Computed values

When interstitial Te in BiSbTe3 in R3m (in the growth that favours it most) is calculated with r2SCAN+rVV10 with HSE06 band edges (remark: further charges may be stable), the formation energy with Fermi level at valence band top (charge 0) is 1.78 eV, the formation energy with Fermi level at valence band top (charge -1) is 2.68 eV and the formation energy with Fermi level at valence band top (charge -2) is 3.19 eV.
We ran r2SCAN+rVV10 on cubic bismuth manganese selenide (Bi2MnSe4) in Fd-3m, No. 227 and found that its bulk modulus is 56 GPa.
We ran HSE06 on trigonal calcium magnesium phosphide (CaMg5P4) in P-3m1, No. 164 ((0001)-plane biaxial strain: +2.4%, cell clamped out of plane) and found that its lowest optical phonon at the zone centre (negative if imaginary) is 80.21 cm⁻¹.
We ran r2SCAN + spin-orbit coupling on p-type carriers in orthorhombic cesium gold germanide (Cs3AuGe4) in Pmmn, No. 59 (remark: The undoped crystal's own electrons and holes change the coefficient by 10 μV/K or more up to 10¹⁸ per cm³ at 900 K, and the second set's often at heavier doping and lower temperature too. Those values hang on the gap, and on giving electrons and holes the same relaxation time. r2SCAN usually makes a gap too narrow. HSE06 gives these bands a gap of 1.24 eV) and found that its Seebeck coefficient at 900 K (doping 1e+18 per cm³) is 512 μV/K, its Seebeck coefficient at 900 K (doping 1e+19 per cm³) is 535 μV/K, its Seebeck coefficient at 900 K (doping 1e+20 per cm³) is 342 μV/K and its Seebeck coefficient at 900 K (doping 1e+21 per cm³) is 155 μV/K.
We ran r2SCAN+rVV10 on monoclinic C4H16I4N2O2Sn in P21/c, No. 14 and found that its electrons per atom (filled shells, I 5p) is 5.5 and its band centre from the valence band top (filled shells, I 5p) is -2.19 eV.
We ran r2SCAN+rVV10 on Fm-3m NdTe (100) on a Pbcn AlTaO4 (001) substrate and found that its shortest distance across is 2.34 Å and its interface dipole is -1.14 eV.
We ran r²SCAN on MoNi3Pt2 in C2/m and found that its volume is 12.9 Å³/atom.
When tetragonal WIrZn intermetallic in P4/nmm, No. 129 is calculated with r²SCAN, the absorption of a small sphere in water (400 to 700 nm) is 8.6 μm²/μm³ and the absorption of a small sphere in water (700 to 1350 nm) is 4.2 μm²/μm³.
When monoclinic In2SSe2 in Cm, No. 8 is calculated with PET-OMAD-S (machine-learned potential) (remark: without LO-TO splitting), the highest zone-center phonon is 288 cm-1.
We ran r2SCAN shifted to the HSE06 gap on cubic radium scandium tantalum oxide (Ra2ScTaO6) in Fm-3m, No. 225 and found that its refractive index at long wavelengths is 2.08, its electronic permittivity is 4.33, its refractive index at 589 nm is 2.13, its Abbe number is 34, its onset of direct absorption at 1 per μm is 4.78 eV and its calculated onset above band gap is 0.09 eV.
We ran r2SCAN+rVV10 on monoclinic C4H10Cl2NOP in P21/c, No. 14 and found that its distance to the next valence band is 0.00 eV.
When negative charge carriers (e⁻) in rhombohedral Ca3Si9B36C in R3m, No. 160 is calculated with HSE06 + spin-orbit coupling, the Seebeck coefficient at 300 K (doping 1e+18 per cm³) is -471 μV/K, the Seebeck coefficient at 300 K (doping 1e+19 per cm³) is -275 μV/K, the Seebeck coefficient at 300 K (doping 1e+20 per cm³) is -100 μV/K and the Seebeck coefficient at 300 K (doping 1e+21 per cm³) is -22 μV/K.
We ran r2SCAN+rVV10 shifted to the HSE06 gap on CsP15 in P-1 and found that its refractive index at long wavelengths is 2.73, its electronic permittivity is 7.47, its refractive index at 589 nm is 3.06, its birefringence at long wavelengths is 0.377, its birefringence at 589 nm is 0.604 and its onset of direct absorption at 1 per μm is 2.33 eV.
We ran r2SCAN+rVV10 on P-3m1 ZrTe2 (0001) on a F-43m CdS (111)A substrate and found that its shortest distance across is 3.16 Å and its interface dipole is -0.33 eV.
We ran r2SCAN+U and HSE06 on monoclinic calcium chromium tantalum oxide (Ca2CrTaO6) in P21/c, No. 14 and found that its strongest infrared line is 573 cm-1, its strongest infrared line's intensity is 1450 km/mol, its total infrared intensity is 11877 km/mol and its highest polar longitudinal frequency is 783 cm-1.
We ran HSE06 + spin-orbit coupling on electrons in ZnGa2S4 in P-42m and found that its Seebeck coefficient at 600 K (doping 1e+18 per cm³) is -403 μV/K, its Seebeck coefficient at 600 K (doping 1e+19 per cm³) is -215 μV/K and its Seebeck coefficient at 600 K (doping 1e+20 per cm³) is -96 μV/K.